Computed values

CdS(0001)–TaIr3 interface; r2SCAN with HSE06 band edges (remark: this method failed its lab check); Schottky barrier to the conduction band 0.14 eV; Schottky barrier to the valence band 2.03 eV
4H-SiC(0001)–IrSi interface; r2SCAN with HSE06 band edges (remark: this method failed its lab check); Schottky barrier to the conduction band 2.02 eV; Schottky barrier to the valence band 1.12 eV
c-BN(110)–RhO2 interface; r2SCAN with HSE06 band edges (remark: this method failed its lab check); Schottky barrier to the conduction band 4.53 eV; Schottky barrier to the valence band 1.26 eV
AlP(001)–Rh2Ge interface; r2SCAN with HSE06 band edges (remark: this method failed a lab check: a barrier's change between two contacts on one III–V crystal; this method failed a lab check: a barrier's change between two nitrides or other such compounds on Si or Ge); Schottky barrier to the conduction band 0.828 eV; Schottky barrier to the valence band 1.43 eV
GaN with an a-Al0.6Y0.4O1.5 overlayer; r2SCAN with hybrid band edges (remark: a learned potential made the glass; this method failed a lab check: barrier for electrons); electron tunneling barrier 2.045 eV
matlockite-structured LaOBr(001)/Pt(001) interface; r2SCAN+rVV10 with HSE06 band edges; Schottky barrier to the conduction band 2.00 eV
PdGe(101) (Pnma) on top of BP(110) (F-43m); r2SCAN+rVV10 with HSE06 band edges (remark: this method failed a lab check: a barrier's change between two metals on one substrate); Schottky barrier to the conduction band 1.32 eV; Schottky barrier to the valence band 0.631 eV
I4/mmm Y2BiO2(103) on R-3m Ba3Nb2O8(01-12); r2SCAN+rVV10 with HSE06 band edges (remark: this method failed a lab check: a barrier's change between two metals on one substrate); Schottky barrier to the conduction band 1.91 eV; Schottky barrier to the valence band 4.28 eV
BAs(001)–Pd interface; r2SCAN with HSE06 band edges (remark: this method failed a lab check: a barrier's change between two contacts on one III–V crystal; this method failed a lab check: a barrier's change between two nitrides or other such compounds on Si or Ge); Schottky barrier to the conduction band 1.43 eV; Schottky barrier to the valence band 0.332 eV
Ti5Si3(10-10) (P63/mcm) on top of CdP2(100) (Pna21); r2SCAN+rVV10 with HSE06 band edges (remark: this method failed a lab check: a barrier's change between two metals on one substrate); Schottky barrier to the conduction band 0.78 eV; Schottky barrier to the valence band 1.34 eV
TaO2(100) (P42/mnm) on top of SnSe(100) (Pnma); r2SCAN+rVV10 with HSE06 band edges (remark: this method failed a lab check: a barrier's change between two metals on one substrate); Schottky barrier to the conduction band -0.132 eV; Schottky barrier to the valence band 1.12 eV
monolayer PdS2 supported on RuAl(110); r2SCAN+rVV10 with HSE06 band edges (remark: the sheet didn't stay whole; this method failed a lab check: a barrier's change between two contacts, against spectra); Schottky barrier to the conduction band 0.81 eV; Schottky barrier to the valence band 1.427 eV
BaO-ended cubic perovskite-structured BaZrO3(001)/Li(110) interface; r2SCAN+rVV10 with HSE06 band edges; Schottky barrier to the conduction band 0.70 eV
Si(100)–ErSi interface, with Mg segregation; r2SCAN with HSE06 band edges (remark: this method failed its lab check; 4f levels left out); Schottky barrier to the conduction band 0.37 eV; Schottky barrier to the valence band 0.75 eV
Fd-3m Bi2Ru2O7(111) on P4/nmm LaOF(101); r2SCAN+rVV10 with HSE06 band edges (remark: this method failed a lab check: a barrier's change between two metals on one substrate); Schottky barrier to the conduction band 4.07 eV; Schottky barrier to the valence band 2.32 eV
GaN with an a-La0.7Ba0.3O1.16N0.13 overlayer; r2SCAN with hybrid band edges (remark: a learned potential made the glass; this method failed a lab check: barrier for electrons); electron tunneling barrier 0.725 eV
K2NiF4-structured Sr2TiO4(001)/Pt(111) interface; r2SCAN+rVV10 with HSE06 band edges; Schottky barrier to the conduction band 1.66 eV
Ge(111)–La interface; r2SCAN with HSE06 band edges; Schottky barrier to the conduction band 0.451 eV; Schottky barrier to the valence band 0.201 eV
GaAs(110)–TiC interface; r2SCAN with HSE06 band edges (remark: this method failed a lab check: a barrier's change between two contacts on one III–V crystal; this method failed a lab check: a barrier's change between two nitrides or other such compounds on Si or Ge); Schottky barrier to the conduction band 0.35 eV; Schottky barrier to the valence band 0.88 eV
P63/mmc Ti(0001) on P-4m2 AlInAs2(112) [zincblende (110)], fit 3; r2SCAN+rVV10 with HSE06 band edges (remark: this method failed a lab check: a barrier's change between two metals on one substrate); Schottky barrier to the conduction band 0.719 eV; Schottky barrier to the valence band 0.679 eV
monolayer HfSe2 supported on RuAl(110); r2SCAN+rVV10 with HSE06 band edges (remark: this method failed a lab check: a barrier's change between two contacts, against spectra); Schottky barrier to the conduction band 0.290 eV; Schottky barrier to the valence band 0.846 eV
IrO2(101) (P42/mnm) on top of Ag2O3(010) (Fdd2), coincidence cell 2; r2SCAN+rVV10 with HSE06 band edges (remark: this method failed a lab check: a barrier's change between two metals on one substrate); Schottky barrier to the conduction band 0.479 eV; Schottky barrier to the valence band 1.22 eV
NbRh3(100) (Pm-3m) on top of GaSb(100) (F-43m); r2SCAN+rVV10 with HSE06 band edges (remark: this method failed a lab check: a barrier's change between two metals on one substrate); Schottky barrier to the conduction band 0.542 eV; Schottky barrier to the valence band 0.0726 eV
amorphous Ta0.7Si0.3O2.35 on 4H-SiC; r2SCAN with hybrid band edges (remark: a learned potential made the glass; this method failed a lab check: barrier for electrons); electron tunneling barrier 0.565 eV